DFT results

Compound & Symmetry & Method & CIE L* & CIELAB red-green coordinate a* & Yellowness (b*) & Metric chroma C*$_{ab}$ \\
\hline
BaIn2Ge2 & P-3m1 & r2SCAN & 75 & -1 & -6 & 6 \\
HgTe & F$\bar{4}$3m, no. 216 & r²SCAN+rVV10 & 68 & 1 & 7 & 7 \\
MnCoGe & P4/nmm & r2SCAN & 79 & 3 & 3 & 4 \\
Sc3Rh4Ga & R-3m & r2SCAN & 72 & 4 & 10 & 10 \\
VNi$_{9}$Al$_{2}$ & P4/mmm, no. 123 & r2SCAN & 86 & -2 & 2 & 3 \\
Ca2RhSnGe & C2/m & r2SCAN & 74 & 2 & 3 & 3 \\
WOs$_{3}$ & P6$_{3}$/mmc, no. 194 & r2SCAN & 76 & 0.00 & -3 & 3 \\
AgSbTe & C2/m, no. 12 & r²SCAN+rVV10 & 82 & 0.00 & -1 & 1 \\
Ca2In9Ga & P4/mmm & r2SCAN & 94 & 0.00 & 2 & 2 \\
Y2NiGa3 & P3m1 & r2SCAN & 80 & 0.00 & 9 & 9 \\
ZrTi$_{2}$PdN & P4/mmm, no. 123 & r2SCAN & 76 & -3 & -2 & 4 \\
Y7Ga3N2 & Cmmm & r2SCAN & 77 & 0.00 & 0.00 & 0.00 \\
Mg$_{2}$Co$_{12}$P$_{7}$ & P$\bar{6}$, no. 174 & r2SCAN & 78 & 2 & 5 & 5 \\
La$_{3}$Sc$_{2}$S$_{7}$ & C2/m, no. 12 & r2SCAN & 52 & -1 & -8 & 8 \\